First-principles data

Calculations on ScPTe (Pmm2) with r2SCAN+rVV10 yield an energy above the convex hull of 118 meV atom⁻¹, an atomization energy per atom of 4.48 eV per atom, a density of states at the Fermi energy of 0.26 per eV per atom, a γ_band of 1.80 mJ/(mol K²), a ρ_calc of 4.54 g/cm^3 and a formation energy with SOC of -1.059 eV per atom.

With DFT-r2SCAN, we obtain for Ni3Si5Tm2 (Ibam) an energy above the convex hull of 0.0 meV atom⁻¹, a density of states at the Fermi energy of 0.25 per eV per atom, a γ_band of 5.8 mJ/(mol K²) and a ρ_calc of 7.49 g/cm^3.

With DFT-r2SCAN, we obtain for NiIrVS4 (Imma) an energy above the convex hull of 30 meV atom⁻¹, an atomization energy per atom of 4.78 eV per atom, a density of states at the Fermi energy of 0.53 per eV per atom, a γ_band of 8.82 mJ/(mol K²), a ρ_calc of 6.13 g/cm^3 and a formation energy with SOC of -0.739 eV per atom.

With DFT-r2SCAN, we obtain for PtCuAu2 (P4mm) an energy above the convex hull of 33 meV atom⁻¹, an atomization energy per atom of 4.16 eV per atom, a density of states at the Fermi energy of 0.34 per eV per atom, a γ_band of 3.20 mJ/(mol K²), a ρ_calc of 17.56 g/cm^3 and a formation energy with SOC of -0.056 eV per atom.